Calculated properties

DFT (PBE) run on Cr₂O₂(BO₃) in #15 finished: G = 112 GPa, E = 284 GPa
vdW-DF run on Cu₃AgI₄ in #215 finished: atomic volume = 33 Å^3/atom